Simulation summary

| formula | symmetry | method | energy above hull (E_hull) [meV per atom] | energy of cohesion [eV/atom] | Fermi-level density of states [per eV per atom] | bare Sommerfeld coefficient [mJ/(mol K²)] | mass per unit volume [g/cm^3] |
|---|---|---|---|---|---|---|---|
| Fe31Si12 | P321 | DFT (r2SCAN) | 62 | 4.83 | 0.65 | 65.8 | 6.86 |